According to r2SCAN, ZnInGaO4 (R3m) has a thermal expansion coefficient along the a axis at 300 K of 6.8 10⁻⁶/K, a coefficient of linear thermal expansion (CLTE) parallel to b at 300 K of 6.8 10⁻⁶/K and an α_c(300 K) of 4.3 10⁻⁶/K.